Computed values

According to anisotropic Eliashberg theory in r2SCAN, CdSc8S4 in I4/m has a Tc (anisotropic Eliashberg, r2SCAN, any SOC correction included) of 0.4 K.